Simulation summary

CuBS2 (P21) / r2SCAN / powder SHG coefficient: 55.5 pm/V / max. d_SHG (all polarizations parallel): 81.0 pm/V / Miller's delta: 0.149 pm/V
C5H4MgN2O5 (P21) / r2SCAN / powder SHG coefficient: 1.25 pm/V / max. d_SHG (all polarizations parallel): 2.02 pm/V / Miller's delta: 0.253 pm/V
BaGe2P2 (P4_2mc, tetragonal) / r2SCAN / powder SHG coefficient: 41.7 pm/V / max. d_SHG (all polarizations parallel): 79.4 pm/V / Miller's delta: 0.044 pm/V
luzonite-type InGa3N4 / r2SCAN / powder SHG coefficient: 1.28 pm/V / max. d_SHG (all polarizations parallel): 1.74 pm/V / refractive index (RI): 2.48 / Miller's delta: 0.009 pm/V
lithium triniobate (LiNb3O8) (Cm, monoclinic) / r2SCAN / powder SHG coefficient: 3.33 pm/V / max. d_SHG (all polarizations parallel): 4.94 pm/V / Miller's delta: 0.076 pm/V
Sc3AsO7 (C222_1, orthorhombic) / r2SCAN / powder SHG coefficient: 0.03 pm/V / max. d_SHG (all polarizations parallel): 0.05 pm/V / Miller's delta: 0.001 pm/V
CdAsP (I212121) / r2SCAN / powder SHG coefficient: 4.19 pm/V / max. d_SHG (all polarizations parallel): 5.72 pm/V / Miller's delta: 0.004 pm/V
BiMg2GaO6 (R3, rhombohedral) / r2SCAN / powder SHG coefficient: 8.55 pm/V / max. d_SHG (all polarizations parallel): 13.5 pm/V / Miller's delta: 0.184 pm/V
3R-molybdenum ditelluride (R3m, rhombohedral) / r2SCAN / powder SHG coefficient: 26.7 pm/V / max. d_SHG (all polarizations parallel): 50.3 pm/V / Miller's delta: 0.009 pm/V
YBiSe3 (R3m, rhombohedral) / r2SCAN / powder SHG coefficient: 81.2 pm/V / max. d_SHG (all polarizations parallel): 118 pm/V / Miller's delta: 0.129 pm/V
germanium dioxide (GeO2) (I-4m2, tetragonal) / r2SCAN / powder SHG coefficient: 1.54 pm/V / max. d_SHG (all polarizations parallel): 2.10 pm/V / Miller's delta: 0.457 pm/V
rhombohedral BiAlO3 / r2SCAN / powder SHG coefficient: 9.97 pm/V / max. d_SHG (all polarizations parallel): 14.1 pm/V / Miller's delta: 0.115 pm/V
Mg2TeSe (Cm, monoclinic) / r2SCAN / powder SHG coefficient: 5.22 pm/V / max. d_SHG (all polarizations parallel): 7.17 pm/V / Miller's delta: 0.105 pm/V
BaSr3Ca2Mo2O12 (R3m) / r2SCAN / powder SHG coefficient: 1.00 pm/V / max. d_SHG (all polarizations parallel): 2.34 pm/V / Miller's delta: 0.027 pm/V